r²SCAN run on Gd3Sn7 (Cmmm) finished: hull distance = 7 meV per atom, cohesive energy (E_coh) = 4.04 eV per atom, DOS(E_F) = 0.40 per eV per atom, band value of the electronic specific heat coefficient = 9.4 mJ/(mol K²), ρ = 8.20 g cm⁻³, formation energy per atom including spin-orbit coupling = -0.553 eV per atom
r²SCAN run on NbZn₇ (#225) finished: hull distance = 63 meV per atom, cohesive energy (E_coh) = 2.14 eV per atom, DOS(E_F) = 0.25 per eV per atom, band value of the electronic specific heat coefficient = 4.72 mJ/(mol K²), ρ = 7.68 g cm⁻³
r²SCAN run on Ta2Fe6B (I4/mmm) finished: hull distance = 304 meV per atom, cohesive energy (E_coh) = 5.49 eV per atom, DOS(E_F) = 0.72 per eV per atom, band value of the electronic specific heat coefficient = 15.21 mJ/(mol K²), ρ = 10.98 g cm⁻³, formation energy per atom including spin-orbit coupling = 0.073 eV per atom
r²SCAN run on Fe₆AlB₂ (#71) finished: hull distance = 89 meV per atom, cohesive energy (E_coh) = 5.03 eV per atom, DOS(E_F) = 0.50 per eV per atom, band value of the electronic specific heat coefficient = 10.53 mJ/(mol K²), ρ = 6.85 g cm⁻³
r²SCAN run on UNpNiOs (#216) finished: hull distance = 0.0 meV per atom, cohesive energy (E_coh) = 5.93 eV per atom, DOS(E_F) = 0.66 per eV per atom, band value of the electronic specific heat coefficient = 6.28 mJ/(mol K²), ρ = 18.64 g cm⁻³, formation energy per atom including spin-orbit coupling = -0.287 eV per atom
r2SCAN+U+rVV10 run on MnI₃ (manganese triiodide) (#12) finished: hull distance = 105 meV per atom, DOS(E_F) = 0.74 per eV per atom, band value of the electronic specific heat coefficient = 7.00 mJ/(mol K²), ρ = 5.24 g cm⁻³, formation energy per atom including spin-orbit coupling = -0.538 eV per atom
r²SCAN run on FePd₃ (#59) finished: hull distance = 12 meV per atom, cohesive energy (E_coh) = 4.39 eV per atom, DOS(E_F) = 0.42 per eV per atom, band value of the electronic specific heat coefficient = 3.96 mJ/(mol K²), ρ = 10.83 g cm⁻³ [measured: FePd3 (Pm-3m): Sommerfeld coefficient 32.68 mJ/(mol K²) (atomically ordered alloy)]
r²SCAN run on V₁₂WAl₃ (#47) finished: hull distance = 84 meV per atom, cohesive energy (E_coh) = 4.81 eV per atom, DOS(E_F) = 1.19 per eV per atom, band value of the electronic specific heat coefficient = 45.1 mJ/(mol K²), ρ = 6.60 g cm⁻³, formation energy per atom including spin-orbit coupling = -0.136 eV per atom
r²SCAN run on Mo₂CoRu (#139) finished: hull distance = 140 meV per atom, cohesive energy (E_coh) = 5.45 eV per atom, DOS(E_F) = 0.83 per eV per atom, band value of the electronic specific heat coefficient = 7.80 mJ/(mol K²), ρ = 10.62 g cm⁻³
r²SCAN run on Ti₈InBi₂ (#12) finished: hull distance = 36 meV per atom, cohesive energy (E_coh) = 4.21 eV per atom, DOS(E_F) = 0.51 per eV per atom, band value of the electronic specific heat coefficient = 13.3 mJ/(mol K²), ρ = 7.26 g cm⁻³, formation energy per atom including spin-orbit coupling = -0.151 eV per atom
r²SCAN run on CaSc₂Mg (#99) finished: hull distance = 102 meV per atom, cohesive energy (E_coh) = 2.91 eV per atom, DOS(E_F) = 0.80 per eV per atom, band value of the electronic specific heat coefficient = 7.56 mJ/(mol K²), ρ = 2.30 g cm⁻³
r²SCAN run on Ca₂AuN (#63) finished: hull distance = 0.0 meV per atom, cohesive energy (E_coh) = 4.01 eV per atom, DOS(E_F) = 0.08 per eV per atom, band value of the electronic specific heat coefficient = 0.72 mJ/(mol K²), ρ = 6.15 g cm⁻³, formation energy per atom including spin-orbit coupling = -0.908 eV per atom
r²SCAN run on CrFe₆Al₅ (#65) finished: hull distance = 126 meV per atom, cohesive energy (E_coh) = 4.23 eV per atom, DOS(E_F) = 0.54 per eV per atom, band value of the electronic specific heat coefficient = 15.2 mJ/(mol K²), ρ = 5.80 g cm⁻³
r²SCAN run on NiRhIn₂ (#123) finished: hull distance = 71 meV per atom, cohesive energy (E_coh) = 4.02 eV per atom, DOS(E_F) = 0.50 per eV per atom, band value of the electronic specific heat coefficient = 4.68 mJ/(mol K²), ρ = 10.27 g cm⁻³
r²SCAN run on ErOs₂ (#194) (remark: 4f levels left out) finished: hull distance = 0.0 meV per atom, DOS(E_F) = 1.01 per eV per atom, band value of the electronic specific heat coefficient = 7.17 mJ/(mol K²), ρ = 17.28 g cm⁻³, formation energy per atom including spin-orbit coupling = -0.453 eV per atom
r²SCAN run on Zr3Ti2Cu3 (Immm) finished: hull distance = 65 meV per atom, cohesive energy (E_coh) = 4.83 eV per atom, DOS(E_F) = 0.87 per eV per atom, band value of the electronic specific heat coefficient = 16.32 mJ/(mol K²), ρ = 6.71 g cm⁻³
r²SCAN run on Sr3Ag4Ga4 (Immm) finished: hull distance = 54 meV per atom, cohesive energy (E_coh) = 2.93 eV per atom, DOS(E_F) = 0.48 per eV per atom, band value of the electronic specific heat coefficient = 12.4 mJ/(mol K²), ρ = 6.05 g cm⁻³
r²SCAN run on Mo₃Al₈ (#12) finished: hull distance = 0.0 meV per atom, cohesive energy (E_coh) = 4.52 eV per atom, DOS(E_F) = 0.04 per eV per atom, band value of the electronic specific heat coefficient = 1.0 mJ/(mol K²), ρ = 5.10 g cm⁻³ [measured: density 5.049 g/cm³ (monoclinic, phase stable above 1403 K, X-ray)]
r²SCAN run on Fe₃Ni₁₂Rh (#123) finished: hull distance = 15 meV per atom, cohesive energy (E_coh) = 4.79 eV per atom, DOS(E_F) = 0.81 per eV per atom, band value of the electronic specific heat coefficient = 30.4 mJ/(mol K²), ρ = 9.17 g cm⁻³
r²SCAN run on Ba₂Pt₄ZnAs₃ (#115) finished: hull distance = 105 meV per atom, cohesive energy (E_coh) = 4.51 eV per atom, DOS(E_F) = 0.47 per eV per atom, band value of the electronic specific heat coefficient = 11.2 mJ/(mol K²), ρ = 10.7 g cm⁻³, formation energy per atom including spin-orbit coupling = -0.800 eV per atom
r²SCAN run on La₂Ag₄Al₃Sn (#115) finished: hull distance = 83 meV per atom, cohesive energy (E_coh) = 3.72 eV per atom, DOS(E_F) = 0.53 per eV per atom, band value of the electronic specific heat coefficient = 12.4 mJ/(mol K²), ρ = 6.82 g cm⁻³, formation energy per atom including spin-orbit coupling = -0.389 eV per atom
r²SCAN run on BaRhAgGe (#129) finished: hull distance = 70 meV per atom, cohesive energy (E_coh) = 4.11 eV per atom, DOS(E_F) = 0.44 per eV per atom, band value of the electronic specific heat coefficient = 4.16 mJ/(mol K²), ρ = 7.04 g cm⁻³
r²SCAN run on Ni2NbAl (Fm-3m) finished: hull distance = 19 meV per atom, cohesive energy (E_coh) = 5.28 eV per atom, DOS(E_F) = 0.54 per eV per atom, band value of the electronic specific heat coefficient = 5.12 mJ/(mol K²), ρ = 7.49 g cm⁻³ [measured: Sommerfeld coefficient 10.948 mJ/(mol K²) (Heusler)]
r²SCAN run on TbNiGa₂ (#63) finished: hull distance = 14 meV per atom, DOS(E_F) = 0.37 per eV per atom, band value of the electronic specific heat coefficient = 3.44 mJ/(mol K²), ρ = 8.63 g cm⁻³
r2SCAN+U run on Sr3Mn2WO9 (P-3m1) finished: hull distance = 0.0 meV per atom, DOS(E_F) = 0.02 per eV per atom, band value of the electronic specific heat coefficient = 0.9 mJ/(mol K²), ρ = 6.33 g cm⁻³, D(E_F) with spin-orbit interaction = 0.03 per eV per atom
r²SCAN run on MgPdCuZn (#216) finished: hull distance = 54 meV per atom, cohesive energy (E_coh) = 3.16 eV per atom, DOS(E_F) = 0.31 per eV per atom, band value of the electronic specific heat coefficient = 2.88 mJ/(mol K²), ρ = 7.58 g cm⁻³
r²SCAN run on SrZn₂GaGe (#44) finished: hull distance = 29 meV per atom, cohesive energy (E_coh) = 2.71 eV per atom, DOS(E_F) = 0.20 per eV per atom, band value of the electronic specific heat coefficient = 2.30 mJ/(mol K²), ρ = 5.96 g cm⁻³
r²SCAN run on YZr₂Rh₂ (#139) finished: hull distance = 92 meV per atom, cohesive energy (E_coh) = 5.93 eV per atom, DOS(E_F) = 0.69 per eV per atom, band value of the electronic specific heat coefficient = 8.15 mJ/(mol K²), ρ = 7.25 g cm⁻³
r²SCAN run on Ti8FeCu3 (P4/mmm) finished: hull distance = 18 meV per atom, cohesive energy (E_coh) = 4.59 eV per atom, DOS(E_F) = 0.56 per eV per atom, band value of the electronic specific heat coefficient = 15.8 mJ/(mol K²), ρ = 5.83 g cm⁻³
r2SCAN+rVV10 run on Sb₄As₃Se (#6) finished: hull distance = 76 meV per atom, cohesive energy (E_coh) = 2.88 eV per atom, DOS(E_F) = 0.36 per eV per atom, band value of the electronic specific heat coefficient = 6.72 mJ/(mol K²), ρ = 6.39 g cm⁻³, formation energy per atom including spin-orbit coupling = 0.009 eV per atom
r2SCAN+U+rVV10 run on RbBaFe2Br8 (P-1) finished: hull distance = 84 meV per atom, DOS(E_F) = 0.63 per eV per atom, band value of the electronic specific heat coefficient = 17.9 mJ/(mol K²), ρ = 4.08 g cm⁻³
r²SCAN run on La₂AgAu₃Zn₄ (#115) finished: hull distance = 17 meV per atom, cohesive energy (E_coh) = 3.23 eV per atom, DOS(E_F) = 0.68 per eV per atom, band value of the electronic specific heat coefficient = 15.9 mJ/(mol K²), ρ = 9.93 g cm⁻³, formation energy per atom including spin-orbit coupling = -0.557 eV per atom